Computed values

compound, space group, theory, modulus of elasticity in shear [GPa], Young's modulus [GPa], ν, ρ [g/cm3], hydrostatic bulk modulus [GPa], universal anisotropy
intermetallic Sc2Hf2Ir3, "R-3m, no. 166", r2SCAN, 72.9, 190, 0.30, 12.8, 159, 0.46
potassium thallium vanadium selenide KTl2VSe4, "I-42m, no. 121", r²SCAN+rVV10, 7.5, 20.4, 0.36, 5.81, 24.3, 4.8
lanthanum cobalt nitride La6Co2N, "C2/m, no. 12", r²SCAN+rVV10, 6.8, 18.7, 0.38, 6.18, 23.6, 13
strontium nickel ruthenium germanide SrNiRuGe2, "I-4m2, no. 119", r2SCAN, 54.7, 134, 0.23, 7.03, 74.3, 1.1